{"compound": "trigonal K₂TiF₆ (potassium hexafluorotitanate)", "space_group": "P-3m1, No. 164", "system": "(01-11) surface plane, terminated by 2 F, with F beneath", "method": "r2SCAN meta-GGA", "surface energy per unit area [J/m²]": 0.22}
{"compound": "NbVO4", "space_group": "I41md", "system": "(110) surface, ending in 2 O over NbV", "method": "r²SCAN+U", "surface energy per unit area [J/m²]": 1.14}
{"compound": "cementite (Fe3C)", "space_group": "Pnma", "system": "(120) surface", "method": "r2SCAN meta-GGA", "surface energy per unit area [J/m²]": 2.33}
{"compound": "hexagonal ErAgSn", "space_group": "P6₃mc, No. 186", "system": "(0001) surface plane", "method": "r²SCAN+rVV10", "surface energy per unit area [J/m²]": 1.60}
{"compound": "tetragonal Nb₄CoAs", "space_group": "P4/mcc, No. 124", "system": "(101) surface plane, 3.9 Å film", "method": "HSE06 hybrid DFT", "remark": "doubtful: it includes the strain energy of another functional's geometry", "surface energy per unit area [J/m²]": 2.13}
{"compound": "orthorhombic La₂Te", "space_group": "Pnma, No. 62", "system": "(100) surface plane", "method": "r²SCAN+rVV10", "surface energy per unit area [J/m²]": 0.76}
{"compound": "cristobalite-like boron phosphate", "system": "(112) surface plane", "method": "r2SCAN meta-GGA", "surface energy per unit area [J/m²]": 0.92}
{"compound": "Ti4MoCo", "space_group": "Cmmm", "system": "(100) surface", "method": "r2SCAN meta-GGA", "surface energy per unit area [J/m²]": 2.04}
{"compound": "triclinic In₅SnAs₃Te", "space_group": "P1, No. 1", "system": "(010) surface plane", "method": "r²SCAN+rVV10", "surface energy per unit area [J/m²]": 0.69}
{"compound": "tetragonal Y₃PSb₂", "space_group": "I4/mmm, No. 139", "system": "(100) surface plane, 6.3 Å film", "method": "HSE06 hybrid DFT", "remark": "doubtful: it includes the strain energy of another functional's geometry", "surface energy per unit area [J/m²]": 1.25}
{"compound": "tetragonal V₂Pt₃Zn", "space_group": "P4/mmm, No. 123", "system": "(110) surface plane, 5.8 Å film", "method": "BEEF-vdW", "remark": "doubtful: it includes the strain energy of another functional's geometry", "surface energy per unit area [J/m²]": 2.14}
{"compound": "monoclinic ordered MnGe₀.₂₅Si₀.₇₅", "space_group": "P2₁, No. 4", "system": "(011) surface plane", "method": "r2SCAN meta-GGA", "surface energy per unit area [J/m²]": 1.58}
{"compound": "orthorhombic Cu₂ZnO₃", "space_group": "Pmmn, No. 59", "system": "(100) surface plane, 3.9 Å film", "method": "MACE-MPA-0 (machine-learned potential)", "surface energy per unit area [J/m²]": 0.78}
{"compound": "ZrTaB4", "space_group": "Immm", "system": "(102) surface", "method": "r2SCAN meta-GGA", "surface energy per unit area [J/m²]": 2.37}
{"compound": "orthorhombic YZrNi₂", "space_group": "Pmn2₁, No. 31", "system": "(012) surface plane, no spin", "method": "r2SCAN meta-GGA", "surface energy per unit area [J/m²]": 1.56}
{"compound": "orthorhombic ScGe₂ (scandium digermanide)", "space_group": "Cmcm, No. 63", "system": "(061) surface plane", "method": "r2SCAN meta-GGA", "remark": "perhaps lowered by a distortion", "surface energy per unit area [J/m²]": 1.18}